First-principles data

We ran r2SCAN on CeFeCoNi3 in P-6m2 and found that its energy of formation is -0.1 eV per atom.
When monoclinic Ag3PtF7 in Cm, No. 8 is calculated with r2SCAN, the electron density of states mass is 0.64 m_e, the effective density of conduction states at 300 K is 1.3e+19 per cm³, the distance to the next conduction band is 0.50 eV, the hole mass is 8.2 m_e, the hole density of states mass is 17 m_e and the effective density of valence states at 300 K is 1.7e+21 per cm³.
We ran PET-OMat-S (machine-learned potential) on rhombohedral Al5N2P2Sb in R3m, No. 160 (cell parameters taken from Ga5N2P2Sb) and found that its lowest optical phonon at the zone centre (negative if imaginary) is 56.87 cm⁻¹.
When monoclinic V3Te2Se2 in C2/m, No. 12 is calculated with r2SCAN, the elastic constant (C44) is 43.8 GPa, the elastic constant (C55) is 36.0 GPa, the elastic constant (C66) is 57.9 GPa, the elastic constant (C15) is -7.3 GPa, the elastic constant (C25) is -0.2 GPa and the elastic constant (C35) is -0.8 GPa.
We ran HSE06 with spin–orbit coupling on hole carriers in orthorhombic In2S3 (indium sulfide) in Imm2, No. 44 and found that its Seebeck coefficient at 900 K (doping 1e+18 per cm³) is 711 μV/K, its Seebeck coefficient at 900 K (doping 1e+19 per cm³) is 513 μV/K, its Seebeck coefficient at 900 K (doping 1e+20 per cm³) is 315 μV/K and its Seebeck coefficient at 900 K (doping 1e+21 per cm³) is 125 μV/K.
When hexagonal Ta4SnC2As in P-6m2, No. 187 is calculated with r2SCAN, the permittivity at 633 nm (ε1) is -0.20 and the permittivity at 633 nm (ε2) is 19.
We ran PBEsol on SrCaSF2 in I4mm (1 + 1 superlattice) and found that its mean electron mass is 0.71 electron masses.
We ran r2SCAN on orthorhombic MgHf2O5 (110) in Cmcm, No. 63 (2 O termination above O) and found that its filled surface states above valence top is 0.29 eV, its empty surface states below conduction bottom is 0.18 eV and its tensile surface stress averaged over directions is 1.4 N/m.